Calculated properties

When copper on the indium site (Cu_In) in Cu3Au-type Pt3In (1-in-8 replacement) is calculated with r2SCAN, the cell parameter a is 3.997 Å, the average distance from the impurity site to the 12 nearest atoms is 2.780 Å and the atomic volume change ΔΩ/Ω_0 is -1.286 %.

We ran PBEsol on FeIn5 in I4/mcm and found that its D(E) averaged from about 0.4 eV below to about 0.4 eV above E_F is 0.664 states/eV per atom, its spin polarization ratio near the Fermi energy is -46.37 %, its G_VRH is 23.42 GPa, its E_Hill is 62.17 GPa, its stiffness matrix element C11 is 89.42 GPa and its stiffness matrix element C12 is 39.61 GPa.

In experiments on As2O3 (P21/c), the band gap is 4.0 eV (monoclinic). We ran HSE06 with spin-orbit coupling on claudetite (As2O3) in #14 (structure relaxed with r2SCAN+rVV10) and found that its computed minimum direct band gap is 5.22 eV.

We ran MACE-MPA-0 (machine-learned potential) on TaRh in #123 and found that its B_0 is 231 GPa.

When Y2WN4 in Pnma is calculated with HSE06, the computed E_gap is 3.19 eV.

When VRh3 in #221 is calculated with r2SCAN, the principal component of the electric field gradient at the vanadium site is 0.00 ×10²¹ V/m², the principal component of the electric field gradient at the rhodium site is -2.55 ×10²¹ V/m² and the η of the EFG at Rh is 0.00.

We ran r2SCAN+rVV10 on La3AuS6 in #2 and found that its convex hull distance ΔE_hull is 112 meV per atom, its cohesive energy is 5.35 eV atom⁻¹, its calculated density is 5.23 g/cm³ and its formation energy with SOC is -1.859 eV atom⁻¹.

When ordered KBa0.5Ca0.5Sb in #26 is calculated with r2SCAN+rVV10, the average volume per atom is 38.4 A^3/atom.

When the W/CdS(10-10) metal-semiconductor junction is calculated with r2SCAN with HSE06 band edges (remark: this method failed a lab check: a barrier's change between two contacts on one III–V crystal; this method failed a lab check: a barrier's change between two nitrides or other such compounds on Si or Ge), the electron injection barrier is -0.16 eV and the hole injection barrier is 2.33 eV.

When ordered In0.5Ga1.5Al2NP3 in #8 (+1.2% [100]/[010] shear strain) is calculated with r2SCAN, the computed E_gap is 0.00 eV.

We ran PBEsol on Y5Zr6NbN12 in #123 and found that its average volume per atom is 12.7 A^3/atom.

We ran r2SCAN on MgFeCoP2 in #119 and found that its average volume per atom is 12.6 A^3/atom.

When PdCu3Al2 in Fddd is calculated with r2SCAN, the elastic shear modulus is 39.1 GPa, the modulus of elasticity in tension is 108 GPa, the lateral contraction ratio ν is 0.38, the calculated density is 7.54 g/cm³, the bulk modulus under hydrostatic loading is 156 GPa and the universal elastic anisotropy (A_U) is 22.

We ran r2SCAN+SOC on TlGa4AlP6 in P3m1 and found that its m_h* (harmonic average over directions) is 0.325 m_e.

We ran r2SCAN on BaMn2As2 in #139 (for T = 600 K) and found that its lattice contribution to the thermal conductivity along a within one grain of size 100 nm is 1.8 W/(m·K), its lattice thermal conductivity κ_L of an individual 100 nm crystallite along the b axis is 1.8 W/(m·K) and its c-axis lattice thermal conductivity of a single 100 nm grain is 0.90 W/(m·K).

We ran Boltzmann equation in r2SCAN, with H's mass set to 19 on K2NiH4 in #139 (temperature: 300, mass of: H, mass: 19.0) and found that its share of κ_lat due to interband phonon tunnelling at 300 K (r2SCAN, Boltzmann equation, mass substitution on one element) is 10.00 %, its relative weight of four-phonon processes in the scattering of heat-conducting phonons at 300 K after changing the mass of one atomic species (r2SCAN Boltzmann transport) is 20.0 %, its mean free path Λ_50 at which the normalized cumulative κ_lat reaches 0.5 (r²SCAN BTE, one element's mass modified, T = 300 K) is 13.8 nm, its r2SCAN phonon thermal conductivity in the a direction at 300 K from Boltzmann transport theory with one element's mass artificially altered is 1.51 W/(m·K), its b-direction κ_ph at 300 K from the Peierls–Boltzmann equation at the r²SCAN level, with one element assigned a different atomic mass is 1.51 W/(m·K) and its r²SCAN Boltzmann transport lattice thermal conductivity κ_lat along c at 300 K with an artificial mass for one element is 1.44 W/(m·K).